Simulation summary

compound  space group  system  method  remark  result
CdIn4P4Se  R3m, No. 160  Se_P center, Wyckoff site 3a, x = 0, y = 0, z = 0.05  HSE06  further charges may be stable  donor level (0/+1) above Ev 1.25 eV; donor level (0/+1) below Ec 0.00 eV
delafossite CuAlO2  R-3m  interstitial Al  HSE06  further charges may be stable  triple donor level (+2/+3) above Ev 0.49 eV; triple donor level (+2/+3) below Ec 3.00 eV; double donor level (+1/+2) above Ev 1.54 eV; double donor level (+1/+2) below Ec 1.95 eV
RbAgSe4 (rubidium silver selenide)  P2_12_12_1, No. 19  Br_Se center, Wyckoff site 4a, x = 0.19, y = 0.86, z = 0.1  r²SCAN+rVV10 with HSE06 band edges  -  donor level (0/+1) above Ev 0.69 eV; donor level (0/+1) below Ec 1.26 eV; acceptor level (−1/0) above Ev 0.97 eV; acceptor level (−1/0) below Ec 0.97 eV
CaWO4  I41/a  Ca on W's site  HSE06  -  acceptor level (−1/0) above Ev 2.22 eV; acceptor level (−1/0) below Ec 3.46 eV; double acceptor level (−2/−1) above Ev 2.57 eV; double acceptor level (−2/−1) below Ec 3.12 eV; transition level (−4/−2) above Ev 2.86 eV; transition level (−4/−2) below Ec 2.83 eV